Simulation summary

At the hybrid DFT (HSE06) level, PdCo₂FeN in #123 (+3.38% shear strain between [110] and [001]) shows a density of electronic states g(E) within roughly 0.2 eV on either side of the Fermi level of 0.241 states/eV per atom, an electron spin polarization in an energy window around EF of -70.38 %, a maximum site-projected spin moment of 3.287 Bohr magnetons, an energy relative to the unstrained structure of 2.889 meV/atom and a shear stress of 2.228 GPa.